Simulation summary

formula	symmetry	method	result
Cs₂KMn₃F₁₂	C2/c	r2SCAN+U	hole effective mass along the b axis 2.3 m_e; m_h* along a 2.5 m_e
Cs₃CdCl₅	I4/mcm	r2SCAN+rVV10	ab-plane hole mass 2.6 m_e
In(NO3)3	Cc	r2SCAN	hole mass parallel to the c-axis 3.2 m_e; hole effective mass along the b axis 36 m_e
BaSe₃ (barium triselenide)	Pc	r2SCAN+rVV10	hole effective mass at 3 degrees from the crystallographic a direction 0.32 m_e; effective mass of holes at 3° to the ab-plane normal 1.4 m_e; hole effective mass along the b axis 4.2 m_e
LiTl₂Cr₃F₁₂	C2	r2SCAN+U	hole effective mass m_h* at 3° from the (100) normal 17 m_e
C₆H₁₂O₂	P1̄	r2SCAN+rVV10	hole effective mass m_h* at 16° from [010] 17 m_e; hole effective mass at 8 degrees from the crystallographic a direction 37 m_e
Bi₂SF₄	P4₂/mnm	r2SCAN	ab-plane hole mass 0.35 m_e; hole mass parallel to the c-axis 0.86 m_e
C₄H₁₂AgCsN₂O₈S₄	C2/c	r2SCAN+rVV10	hole effective mass along the b axis 8.0 m_e; m_h* along a 47 m_e
PbCl₆F₂	P1̄	r2SCAN+rVV10	[110] hole mass 0.55 m_e; effective mass of holes at 3° to the ab-plane normal 26 m_e
BaAlF₅ (barium pentafluoroaluminate)	C2/c	r2SCAN	hole effective mass m_h* at 4° from the (100) normal 5.2 m_e; hole effective mass along the b axis 7.0 m_e
Mg₃ZrTi₂N₆	C2/m	r2SCAN	hole effective mass along the b axis 0.43 m_e; m_h* along a 0.43 m_e; effective mass of holes along c* 2.1 m_e
MnUO₄ (manganese uranate)	Cmmm	r2SCAN+U	hole effective mass along the b axis 0.73 m_e; hole mass parallel to the c-axis 1.6 m_e; m_h* along a 3.1 m_e
Rb₃NaAu₂P₂	Pm	r2SCAN+rVV10	hole effective mass along the b axis 1.9 m_e; hole effective mass at 15° from [101] 2.5 m_e; hole effective mass at 16° from [101̄] 5.5 m_e
SrCrTeO₆	P312	r2SCAN	ab-plane hole mass 39 m_e; hole mass parallel to the c-axis 49 m_e
KBeScF6	P21/m	r2SCAN	effective mass of holes at 16° to the c-axis 7.0 m_e; hole effective mass along the b axis 9.8 m_e; hole effective mass m_h* at 16° from the (100) normal 16 m_e
Cu₃(PO₄)₂ (cupric phosphate)	P1̄	r2SCAN	hole effective mass at 2 degrees from the crystallographic a direction 1.3 m_e; hole effective mass at 17° from the normal to the ac plane 4.8 m_e
C₁₆H₁₈O₂	C2/c	r2SCAN+rVV10	effective mass of holes at 29° to the c-axis 8.8 m_e; hole effective mass along the b axis 9.0 m_e; hole effective mass at 16° from [101] 34 m_e
SeF₄ (selenium tetrafluoride)	P2₁2₁2₁	r2SCAN+rVV10	hole mass parallel to the c-axis 1.5 m_e; hole effective mass along the b axis 2.7 m_e; m_h* along a 3.5 m_e
KMgAsI₆	P312	r2SCAN+rVV10	ab-plane hole mass 4.5 m_e; hole mass parallel to the c-axis 7.2 m_e
CsAuSe₂S	C2/c	r2SCAN+rVV10	hole effective mass at 14° from [101] 0.75 m_e; hole effective mass along the b axis 0.96 m_e; hole effective mass at 4° from [101̄] 1.2 m_e
Tl₂HgI₂F₂	C2/m	r2SCAN+rVV10	[101̄] hole mass 0.85 m_e; hole effective mass along the b axis 0.97 m_e; effective mass of holes at 21° to the ab-plane normal 2.5 m_e
Tl2In2CrCl6	C2/m	r2SCAN+U+rVV10	hole effective mass along the b axis 9.3 m_e; hole effective mass at 6° from [101] 13 m_e
PbC₂O₄ (lead oxalate)	P1̄	r2SCAN+rVV10	hole effective mass at 10° from [101] 0.96 m_e; hole effective mass at 19° from [11̄1̄] 2.0 m_e; hole effective mass at 20° from [111̄] 5.4 m_e
Ba4PdRe2O12	C2/m	r2SCAN	hole effective mass at 5 degrees from the crystallographic a direction 2.6 m_e; hole effective mass along the b axis 6.9 m_e; effective mass of holes at 5° to the ab-plane normal 16 m_e